With DFT-r2SCAN, we obtain for full-Heusler Fe2TaAl (space group #225) a highest polar longitudinal frequency of 392 cm-1.
With DFT-r2SCAN, we obtain for MoCr2Si6 (space group #21) a highest polar longitudinal frequency of 498 cm-1.
With DFT-r2SCAN, we obtain for zircon-type SmAsO4 a highest polar longitudinal frequency of 926 cm-1.
Calculations on YScTeO6 (space group #163) with DFT-r2SCAN yield a highest polar longitudinal frequency of 745 cm-1.
Calculations on tolbachite (CuCl2) (space group #12) with r2SCAN+rVV10 and HSE06 yield a highest polar longitudinal frequency of 327 cm-1.
With r2SCAN and r2SCAN+rVV10, we obtain for BaCu2SnSeS3 (space group #1) a highest polar longitudinal frequency of 375 cm-1.
Calculations on Ag2GeSeS2 (space group #36) with DFT-r2SCAN yield a highest polar longitudinal frequency of 427 cm-1.
Calculations on Te-I with r2SCAN and r2SCAN+rVV10 yield a highest polar longitudinal frequency of 138 cm-1.
Calculations on KGeON (space group Pca21) with DFT-r2SCAN yield a highest polar longitudinal frequency of 864 cm-1.
With DFT-r2SCAN, we obtain for wurtzite BeS (space group P63mc) a highest polar longitudinal frequency of 671 cm-1.
With r2SCAN+U and HSE06, we obtain for AgNiIrF6 (space group #163) a highest polar longitudinal frequency of 538 cm-1.
Calculations on SrCuSF (space group #129) with DFT-r2SCAN yield a highest polar longitudinal frequency of 400 cm-1.
Calculations on AgPdF6 (space group #9) with r2SCAN and HSE06 yield a highest polar longitudinal frequency of 644 cm-1.
With r2SCAN and r2SCAN+rVV10, we obtain for BeSb2 (space group #15) a highest polar longitudinal frequency of 534 cm-1.
Calculations on olivine-type Na2ZnCl4 with DFT-r2SCAN yield a highest polar longitudinal frequency of 329 cm-1.
Calculations on Zn2AlO2N (space group Cmc21) with DFT-r2SCAN yield a highest polar longitudinal frequency of 852 cm-1.
With DFT-r2SCAN, we obtain for Ag2SeO3 (space group #14) a highest polar longitudinal frequency of 757 cm-1.
Calculations on ZnVMoO4 (space group #15) with r2SCAN+U and HSE06 yield a highest polar longitudinal frequency of 677 cm-1.
Calculations on GdScO3 (space group #148) with r2SCAN and HSE06 yield a highest polar longitudinal frequency of 673 cm-1.
With DFT-r2SCAN, we obtain for Cu2C5NH4SBr (space group #7) a highest polar longitudinal frequency of 3186 cm-1.
With DFT-r2SCAN, we obtain for Be4Te3Se (space group P-4m2) a highest polar longitudinal frequency of 531 cm-1.
Calculations on K6MnS4 (space group P63mc) with r2SCAN+rVV10 and HSE06 yield a highest polar longitudinal frequency of 296 cm-1.
Calculations on SrBi6O4(PO4)4 (space group #2) with DFT-r2SCAN yield a highest polar longitudinal frequency of 1116 cm-1.
Calculations on In2GeS (space group I-42d) with r2SCAN and r2SCAN+rVV10 yield a highest polar longitudinal frequency of 273 cm-1.
With DFT-r2SCAN, we obtain for PtGeTe (space group P213) a highest polar longitudinal frequency of 226 cm-1.
With r2SCAN and HSE06, we obtain for ZnNiCr4S8 (space group #216) a highest polar longitudinal frequency of 388 cm-1.
With r2SCAN+U and HSE06, we obtain for Co2B2O5 (space group P-1) a highest polar longitudinal frequency of 1545 cm-1.
Calculations on Ba2Hf3Se8 (space group #12) with r2SCAN and r2SCAN+rVV10 yield a highest polar longitudinal frequency of 238 cm-1.
Calculations on Sr2YNbO6 (space group #14) with DFT-r2SCAN yield a highest polar longitudinal frequency of 706 cm-1.
With r2SCAN and HSE06, we obtain for Cs2KCuF6 (space group Fm-3m) a highest polar longitudinal frequency of 509 cm-1.
Calculations on ZrTeO5 (space group #15) with DFT-r2SCAN yield a highest polar longitudinal frequency of 967 cm-1.
Calculations on Mg4W2O9 (space group #15) with r2SCAN+U and HSE06 yield a highest polar longitudinal frequency of 859 cm-1.